Calculated properties

Task: estimate the r²SCAN, for the best-conducting or the mean polarisation result for YRu2Ge2 (space group I4/mmm).
Answer: ħω_p of the lowest plasmon (most conductive polarisation or polarisation average) 17.81 eV

Task: estimate the r²SCAN, for the best-conducting or the mean polarisation result for CdPtCa (space group Pnma) (remark: above a zero of ε1 at 7.35 eV that is too damped to count).
Answer: ħω_p of the lowest plasmon (most conductive polarisation or polarisation average) 10.53 eV

Q: What does r²SCAN, for the best-conducting or the mean polarisation give for Co₄YCaB₄ (space group P4/mmm) (remark: above a zero of ε1 at 0.80 eV that is too damped to count)?
A: The ħω_p of the lowest plasmon (most conductive polarisation or polarisation average) is 15.35 eV.

Q: What does r²SCAN, for the best-conducting or the mean polarisation give for Nb₈Ba₅O₁₈ (space group P4/mmm) (remark: above a zero of ε1 at 2.22 eV that is too damped to count)?
A: The ħω_p of the lowest plasmon (most conductive polarisation or polarisation average) is 13.54 eV.

Task: estimate the r²SCAN+rVV10, for the best-conducting or the mean polarisation result for KNbO2F (space group P4/mmm).
Answer: ħω_p of the lowest plasmon (most conductive polarisation or polarisation average) 2.26 eV

Task: estimate the r²SCAN+rVV10, for the best-conducting or the mean polarisation result for Zr₄N₅ (space group C2/m).
Answer: ħω_p of the lowest plasmon (most conductive polarisation or polarisation average) 14.97 eV

Task: estimate the r²SCAN+rVV10, for the best-conducting or the mean polarisation result for TiSiN2F (space group R3m).
Answer: ħω_p of the lowest plasmon (most conductive polarisation or polarisation average) 1.70 eV

Q: What does r²SCAN+rVV10, for the best-conducting or the mean polarisation give for CdHg₃Se (space group P4/nmm)?
A: The ħω_p of the lowest plasmon (most conductive polarisation or polarisation average) is 1.33 eV.

Task: estimate the r²SCAN, for the best-conducting or the mean polarisation result for BiPbPo (space group P4/nmm) (wavelength: 250, thickness: 10) (remark: above a zero of ε1 at 5.19 eV that is too damped to count).
Answer: ħω_p of the lowest plasmon (most conductive polarisation or polarisation average) 14.24 eV

Task: estimate the r²SCAN, for the best-conducting or the mean polarisation result for ZrCu2Cd (space group Fm-3m).
Answer: ħω_p of the lowest plasmon (most conductive polarisation or polarisation average) 12.66 eV

Task: estimate the r²SCAN+rVV10, for the best-conducting or the mean polarisation result for HgMgBaP (space group P4/nmm).
Answer: ħω_p of the lowest plasmon (most conductive polarisation or polarisation average) 10.95 eV

Q: What does r²SCAN, for the best-conducting or the mean polarisation give for ZnC₂ (space group P3̄m1) (wavelength: 633, thickness: 10)?
A: The ħω_p of the lowest plasmon (most conductive polarisation or polarisation average) is 8.31 eV.

Task: estimate the r²SCAN, for the best-conducting or the mean polarisation result for In₉Rh₂ (space group P2₁/c) (remark: above a zero of ε1 at 0.69 eV that is too damped to count).
Answer: ħω_p of the lowest plasmon (most conductive polarisation or polarisation average) 12.12 eV

Q: What does r²SCAN+D4, for the best-conducting or the mean polarisation give for ZrHg₄Cl₅ (space group Cmmm)?
A: The ħω_p of the lowest plasmon (most conductive polarisation or polarisation average) is 3.31 eV.

Q: What does r²SCAN+rVV10, for the best-conducting or the mean polarisation give for shandite-type Pb₂Pd₃Se₂ (remark: above a zero of ε1 at 0.66 eV that is too damped to count)?
A: The ħω_p of the lowest plasmon (most conductive polarisation or polarisation average) is 14.17 eV.

Q: What does r²SCAN+rVV10, for the best-conducting or the mean polarisation give for CuPd₂CaAs (space group P4/nmm)?
A: The ħω_p of the lowest plasmon (most conductive polarisation or polarisation average) is 13.21 eV.

Q: What does r²SCAN, for the best-conducting or the mean polarisation give for SrZnAl (space group Pnma)?
A: The ħω_p of the lowest plasmon (most conductive polarisation or polarisation average) is 11.63 eV.

Task: estimate the r²SCAN+rVV10, for the best-conducting or the mean polarisation result for KBaPo3 (space group Cmcm) (remark: above a zero of ε1 at 4.10 eV that is too damped to count).
Answer: ħω_p of the lowest plasmon (most conductive polarisation or polarisation average) 10.90 eV

Task: estimate the r²SCAN+rVV10, for the best-conducting or the mean polarisation result for TlY₂C (space group P6₃/mmc).
Answer: ħω_p of the lowest plasmon (most conductive polarisation or polarisation average) 12.66 eV

Q: What does r²SCAN, for the best-conducting or the mean polarisation give for NiMgGe (space group Pnma) (remark: above a zero of ε1 at 2.54 eV that is too damped to count)?
A: The ħω_p of the lowest plasmon (most conductive polarisation or polarisation average) is 16.74 eV.

Task: estimate the r²SCAN, for the best-conducting or the mean polarisation result for PbIn₂CdBa (space group I4mm).
Answer: ħω_p of the lowest plasmon (most conductive polarisation or polarisation average) 9.54 eV

Task: estimate the r²SCAN, for the best-conducting or the mean polarisation result for LiTe2 (space group P-3m1).
Answer: ħω_p of the lowest plasmon (most conductive polarisation or polarisation average) 4.72 eV

Q: What does PBEsol, for the best-conducting or the mean polarisation give for Lu2NiRu (space group Fm-3m) (wavelength: 633, thickness: 10)?
A: The ħω_p of the lowest plasmon (most conductive polarisation or polarisation average) is 11.63 eV.

Q: What does r²SCAN, for the best-conducting or the mean polarisation give for Al₈CuPt₃ (space group I4/mmm) (wavelength: 532, thickness: 10)?
A: The ħω_p of the lowest plasmon (most conductive polarisation or polarisation average) is 2.95 eV.

Task: estimate the r²SCAN, for the best-conducting or the mean polarisation result for AlNi₂Ge (space group Fm3̄m) (remark: above a zero of ε1 at 1.41 eV that is too damped to count).
Answer: ħω_p of the lowest plasmon (most conductive polarisation or polarisation average) 19.59 eV

Q: What does r²SCAN, for the best-conducting or the mean polarisation give for fluorite-type Al₂Cu?
A: The ħω_p of the lowest plasmon (most conductive polarisation or polarisation average) is 1.93 eV.

Task: estimate the r²SCAN, for the best-conducting or the mean polarisation result for Co₄YB₄ (space group P4₂/nmc) (remark: above a zero of ε1 at 0.73 eV that is too damped to count).
Answer: ħω_p of the lowest plasmon (most conductive polarisation or polarisation average) 20.34 eV

Task: estimate the r²SCAN, for the best-conducting or the mean polarisation result for Rh2As (space group Fm-3m).
Answer: ħω_p of the lowest plasmon (most conductive polarisation or polarisation average) 12.80 eV

Q: What does r²SCAN, for the best-conducting or the mean polarisation give for Mg₄SrP (space group Cmcm)?
A: The ħω_p of the lowest plasmon (most conductive polarisation or polarisation average) is 12.44 eV.

Task: estimate the PBEsol, for the best-conducting or the mean polarisation result for AuCa (space group Pm3̄m) (wavelength: 633, thickness: 10) (remark: above a zero of ε1 at 2.15 eV that is too damped to count).
Answer: ħω_p of the lowest plasmon (most conductive polarisation or polarisation average) 6.45 eV

Task: estimate the r²SCAN, for the best-conducting or the mean polarisation result for Zr₂Li₅N₄ (space group P3̄m1).
Answer: ħω_p of the lowest plasmon (most conductive polarisation or polarisation average) 1.47 eV

Q: What does r²SCAN, for the best-conducting or the mean polarisation give for Sn₄RaCs (space group F4̄3m)?
A: The ħω_p of the lowest plasmon (most conductive polarisation or polarisation average) is 10.12 eV.